{"formula": "Ca3Pd2", "sg": "R-3", "case": "(10-11)-oriented surface, top layer Pd, then Ca", "xc": "r²SCAN", "surface energy [J/m2]": 0.68}
{"formula": "V3Sb", "sg": "Pm-3m", "xc": "r²SCAN", "bulk modulus [GPa]": 179}